DFT results

Within r2SCAN, Ag5BaMg5Sr [Pmmm, no. 47] is found to have a density of states within about 0.4 eV of the Fermi level of 0.496 states/eV per atom and an energy of mixing from Sr2Mg5Ag5 and Ba2Mg5Ag5 in the Pmmm structure of 0.451 meV/atom.
CoSb2Sm [P4/nmm, no. 129] was studied in r2SCAN, where its states at the Fermi level per eV per atom of its element (Sm 5d) equals 0.32, its states at the Fermi level per eV per atom of its element (Co 3d) equals 0.57, its states at the Fermi level per eV per atom of its element (Sb 5s) equals 0.030 and its states at the Fermi level per eV per atom of its element (Sb 5p) equals 0.25.
Within r2SCAN+U, Fe2O9S2 [C2/m, no. 12] is found to have a formation energy of -1.61 eV/atom.
Within SCAN0, AsAuCa2 [R3m, no. 160] is found to have a calculated smallest direct gap of 1.716 eV.
NbPd4Ta [Cmmm, no. 65] (-2% isotropic strain within the (001) plane) was studied in HSEsol, where its calculated band gap equals 0.00 eV.
Within r2SCAN+rVV10 with HSE06 band edges, Zn vacancy in Y2ZnSe4 [Fd-3m] (in the growth that favours it most) is found to have a formation energy with Fermi level in mid gap of 1.63 eV.
Within r2SCAN, GaLaPd2Si [P4/nmm, no. 129] (remark: metallic, and in good metals electrons carry most of the heat) is found to have a bulk over shear modulus of 3.43, a longitudinal sound speed of 4.59 km/s, a transverse sound speed of 2.10 km/s, a mean sound speed of 2.37 km/s, a Debye temperature of 265 K and a minimum lattice thermal conductivity of 0.69 W/(m K).
GaGeSSb [P3m1, no. 156] was studied in SevenNet-0+D3(BJ) (machine-learned potential), where its highest zone-centre vibration of the computed cell equals 289.8 cm⁻¹.
Within r2SCAN, Na4Be(NH2)6 [Fdd2] is found to have a nearest neighbours (N–H) of 1.02 Å, a nearest neighbours (Be–N) of 1.74 Å and a nearest neighbours (Na–N) of 2.38 Å.
F on O's site in LaB3O6 [C2/c] (site 8f at 0.2 0.42 0.5) was studied in r2SCAN with HSE06 band edges, where its zero phonon line (hole capture at charge -1) equals 4.54 eV, its relaxation energy (hole capture at charge -1) equals 2.64 eV, its mean phonon energy (hole capture at charge -1) equals 84 meV, its classical barrier to nonradiative capture (hole capture at charge -1) equals 0.34 eV, its emission peak if radiative (hole capture at charge -1) equals 1.90 eV and its emission width at 300 K (hole capture at charge -1) equals 1.15 eV.
Within r2SCAN, CFe2Zn [R3m, no. 160] is found to have a log moment slope with log volume of 0.81 and a hydrostatic bulk modulus of 171 GPa.
Within r2SCAN, Ca2Rh3 [Cmce, no. 64] is found to have a mean Bader basin volume (Ca) of 13.9 Å³ and a mean Bader basin volume (Rh) of 24.6 Å³.
Within r2SCAN, Sr2Hf3O8 [C2/m] is found to have a rms displacement along one axis (O, 0 K) of 5.4 pm, a rms displacement along one axis (O, 300 K) of 8.4 pm, a rms displacement along one axis (Sr, 0 K) of 3.9 pm, a rms displacement along one axis (Sr, 300 K) of 8.1 pm, a rms displacement along one axis (Hf, 0 K) of 2.9 pm and a rms displacement along one axis (Hf, 300 K) of 7.0 pm.
Within r2SCAN, Al4Ti3Zn2 [C2/m, no. 12] is found to have a wavelength (dip in reflectance) of 460 nm and a reflectance (dip in reflectance) of 40 %.
Na2LiAcBr6 [R3] was studied in r2SCAN+rVV10, where its nearest neighbours (Li–Br) equals 2.75 Å, its nearest neighbours (Na–Br) equals 2.86 Å and its nearest neighbours (Ac–Br) equals 3.01 Å.
Within r2SCAN, the (11-20) facet of CdCs6In6Sn6 [R-3, no. 148] (remark: may be polar) is found to have a surface energy of 0.23 J/m2.